Simulation summary

Task: estimate the HISS result for monoclinic NbTaCd4N6 (C2, monoclinic).
Answer: volume of the conventional unit cell 348.5 Å³ and number of formula units Z 2

Task: estimate the r2SCAN meta-GGA result for YHOSe (P21/m).
Answer: unit cell volume 134.2 Å³, number of formula units Z 2 and volume per atom 16.77 Å³

Q: What does HSE06 hybrid DFT give for tetragonal NaLi3N4H8 (I-4, tetragonal)?
A: The volume of the conventional unit cell is 292.2 Å³, the number of formula units Z is 2 and the volume per atom is 9.130 Å³.

Q: What does r2SCAN meta-GGA give for SrP (P-62m)?
A: The unit cell volume is 341.9 Å³ and the number of atoms in the cell is 12.

Q: What does DFT (PBEsol) give for BaLaCu2Sn2 (P-3m1)?
A: The unit cell volume is 156.3 Å³ and the number of atoms in the cell is 6.

Q: What does r2SCAN meta-GGA give for tetragonal Mo2WTa3 (P4/mmm, tetragonal)?
A: The unit cell volume is 100.1 Å³ and the number of formula units Z is 1.

Q: What does r²SCAN+U give for monoclinic CrBaTeO6 (C2, monoclinic)?
A: The volume of the unit cell is 265.9 Å³, the number of formula units Z is 2 and the volume per atom is 14.77 Å³.

Q: What does SevenNet-l3i5 (machine-learned potential) give for tetragonal GaAlNi2Y4 (P4/mmm, tetragonal)?
A: The unit-cell volume is 170.8 Å³ and the number of formula units Z is 1.

Task: estimate the PET-OMat-S (machine-learned potential) result for monoclinic Ta2W2Ti (Cm, monoclinic).
Answer: unit cell volume 170.3 Å³ and number of formula units Z 2

Q: What does PBE+U give for monoclinic Cr2Tb2EuO7 (C2/m, monoclinic)?
A: The cell volume V (Z = 4) is 598.6 Å³.

Q: What does r2SCAN meta-GGA give for tetragonal SeCl4 (I41/amd, tetragonal)?
A: The unit cell volume (Z = 4) is 691.4 Å³.

Task: estimate the r2SCAN meta-GGA result for cubic Bi6Rh7La4 (Im-3m, cubic).
Answer: unit-cell volume (34 atoms) 768.1 Å³

Task: estimate the DFT (PBEsol) result for monoclinic LiO8 (C2, monoclinic).
Answer: volume of the unit cell (Z = 2) 184.9 Å³ and volume per atom 10.27 Å³

Q: What does r2SCAN meta-GGA give for orthorhombic BiIn2 (Imma, orthorhombic)?
A: The unit-cell volume is 359.5 Å³ and the number of atoms in the cell is 12.

Q: What does DFT-LDA give for tetragonal TaInPb2O6 (P4/mmm, tetragonal)?
A: The unit cell volume (10 atoms) is 134.3 Å³.

Task: estimate the PBEsol+D3 result for orthorhombic ZnAu2SiS4 (Pmn21, orthorhombic).
Answer: volume of the conventional unit cell (Z = 2) 312.6 Å³

Task: estimate the mBEEF result for Y2NiP (Amm2).
Answer: volume of the conventional unit cell 162.8 Å³ and number of atoms in the cell 8

Q: What does HSE06 hybrid DFT give for tetragonal CuPtTi (P4/nmm, tetragonal)?
A: The unit cell volume is 87.54 Å³ and the number of atoms in the cell is 6.

Task: estimate the r2SCAN meta-GGA result for hexagonal PtSc (P63/mmc, hexagonal).
Answer: unit cell volume (4 atoms) 80.00 Å³

Task: estimate the DFT (PBEsol) result for trigonal Cd4SSe3 (P3m1, trigonal).
Answer: unit cell volume (8 atoms) 218.0 Å³

Q: What does r²SCAN+rVV10 give for CsRbNa2ZrO4 (Ima2)?
A: The unit cell volume is 693.0 Å³ and the number of formula units Z is 4.

Q: What does SevenNet-0 (machine-learned potential) give for Mg2SnGeO6 (R3)?
A: The volume of the conventional unit cell (hexagonal axes) is 327.0 Å³, the number of atoms in the cell is 30 and the volume per atom is 10.90 Å³.

Q: What does r²SCAN+rVV10 give for monoclinic Hg8Pd20Ta11 (Cm, monoclinic)?
A: The cell volume (78 atoms) is 1353 Å³.

Task: estimate the r2SCAN meta-GGA result for hexagonal SiN (P63/mmc, hexagonal).
Answer: unit cell volume (8 atoms) 96.16 Å³

Q: What does PET-MAD-S 1.6 (machine-learned potential) give for wurtzite ZnSe (P63mc)?
A: The unit cell volume (4 atoms) is 91.14 Å³.

Q: What does r2SCAN meta-GGA give for monoclinic ZnAg2SiSTe3 (Cm, monoclinic)?
A: The volume of the conventional unit cell (16 atoms) is 438.1 Å³.

Q: What does r2SCAN meta-GGA give for tetragonal Cs3P7 (P41, tetragonal)?
A: The conventional cell volume (40 atoms) is 1416 Å³.

Task: estimate the DFT-LDA result for tetragonal AgPt5 (P4/mmm, tetragonal).
Answer: volume of the conventional unit cell 89.63 Å³, number of formula units Z 1 and volume per atom 14.94 Å³

Task: estimate the DFT (PBEsol) result for BaSr3N4Cl2 (P1).
Answer: conventional cell volume 200.9 Å³ and number of formula units Z 1

Q: What does revPBE+D3 give for B2 AgLa?
A: The unit cell volume (Z = 1) is 52.64 Å³.

Task: estimate the MACE-MPA-0 (machine-learned potential) result for tetragonal AlSnSe (P4/nmm, tetragonal).
Answer: unit cell volume 140.4 Å³ and number of atoms in the cell 6

Q: What does PBE+D3(BJ) give for monoclinic Mo2WS6 (Cm, monoclinic)?
A: The volume of the conventional unit cell is 310.2 Å³ and the number of atoms in the cell is 18.